First-principles data

According to r²SCAN+rVV10, orthorhombic strontium orthoplumbate (space group Pbam) has a net magnetic moment of 0.00 μB per formula unit.

At the DFT (r2SCAN) level, NaLi2AlH6 (space group C2/c) shows a total magnetic moment per formula unit of 0.00 μB.

At the DFT (PBE) level, cubic MgLu₂O₄ (space group Fd-3m) shows a net magnetic moment of 0.00 μB/formula unit.

At the r²SCAN+rVV10 level, AgHg2Br5 (space group Cm) shows a magnetic moment of 0.00 μB/formula unit.

At the DFT (PBEsol) level, hexagonal Ti₆GeTe₂ (space group P-62m) (remark: the magnetic order is undecided) shows a M_tot per f.u. of 1.21 Bohr magnetons.

At the DFT (r2SCAN) level, TaAs2 (space group C2/m) shows a magnetic moment per formula unit of 0.00 μB.

According to DFT (r2SCAN), tetragonal Zn₂SrGe₂ (space group I4/mmm) has a magnetic moment of 0.00 μB/formula unit.

At the DFT (PBE) level, rhombohedral MnRbF₄ (space group R-3) shows a magnetic moment of 4.00 μB/formula unit.